Calculated properties

At the DFT (r2SCAN) level, CuInZrSe2S (space group Cmcm) shows a B/G of 1.47, a P-wave velocity VP of 3.71 km s⁻¹, a S-wave velocity VS of 2.22 km s⁻¹, a mean sound velocity vm of 2.45 km s⁻¹, a characteristic Debye temperature Θ of 259 K and a κL,min of 0.57 W/(m K).

At the DFT (r2SCAN) level, Sr2Rh3PdSn4 intermetallic (space group P-4m2) (remark: metallic, and in good metals electrons carry most of the heat) shows a B/G of 5.56, a P-wave velocity VP of 3.87 km s⁻¹, a S-wave velocity VS of 1.47 km s⁻¹, a mean sound velocity vm of 1.67 km s⁻¹, a characteristic Debye temperature Θ of 176 K and a κL,min of 0.48 W/(m K).

According to r2SCAN+rVV10, La4Te3S (space group R-3m) (remark: metallic, and in good metals electrons carry most of the heat) has a B/G of 2.23, a P-wave velocity VP of 4.03 km s⁻¹, a S-wave velocity VS of 2.13 km s⁻¹, a mean sound velocity vm of 2.38 km s⁻¹, a characteristic Debye temperature Θ of 225 K and a κL,min of 0.46 W/(m K).

According to r2SCAN+rVV10, HgZnSeS (space group R3m) has a B/G of 3.28, a P-wave velocity VP of 3.72 km s⁻¹, a S-wave velocity VS of 1.73 km s⁻¹, a mean sound velocity vm of 1.95 km s⁻¹, a characteristic Debye temperature Θ of 202 K and a κL,min of 0.48 W/(m K).

At the DFT (r2SCAN) level, the sodium gadolinium tungsten oxide NaGdW2O8 (space group I-4) shows a B/G of 2.33, a P-wave velocity VP of 4.24 km s⁻¹, a S-wave velocity VS of 2.21 km s⁻¹, a mean sound velocity vm of 2.48 km s⁻¹, a characteristic Debye temperature Θ of 314 K and a κL,min of 0.88 W/(m K).

At the DFT (r2SCAN) level, ScRh3Zn2 intermetallic (space group P-3m1) shows a B/G of 2.40, a P-wave velocity VP of 5.40 km s⁻¹, a S-wave velocity VS of 2.80 km s⁻¹, a mean sound velocity vm of 3.13 km s⁻¹, a characteristic Debye temperature Θ of 384 K and a κL,min of 1.0 W/(m K).

According to DFT (r2SCAN), RhSi3P2 (space group P1) has a B/G of 1.47, a P-wave velocity VP of 7.67 km s⁻¹, a S-wave velocity VS of 4.58 km s⁻¹, a mean sound velocity vm of 5.07 km s⁻¹, a characteristic Debye temperature Θ of 591 K and a κL,min of 1.4 W/(m K).

At the DFT (r2SCAN) level, SrAl2SiO3N2 (space group P212121) shows a B/G of 1.82, a P-wave velocity VP of 7.76 km s⁻¹, a S-wave velocity VS of 4.37 km s⁻¹, a mean sound velocity vm of 4.86 km s⁻¹, a characteristic Debye temperature Θ of 624 K and a κL,min of 1.7 W/(m K).